{"formula": "copper zirconium selenide CuZrSe2", "sg": "P-3m1, no. 164", "case": "lattice parameters set to LiZrSe2 values", "xc": "r2SCAN-L", "DOS within ~0.2 eV of E_F [states/eV per atom]": 0.453, "Fermi-surface average of v_F [10⁵ m/s]": 4.598}